First-principles data

AlPd2Zr (space group R-3m, rhombohedral); DFT (r2SCAN); colour CIELAB (L*): 70; colour CIELAB (a*): 0.00; colour CIELAB (b*): 3; colour CIELAB (C*): 3